Q: What does r2SCAN meta-GGA give for TaNbBiO7F (Amm2)?
A: The formation energy is -2.36 eV/atom.

Task: estimate the r2SCAN meta-GGA result for La$_{6}$ScGe$_{2}$S$_{14}$ (P3, #143).
Answer: formation energy -1.99 eV/atom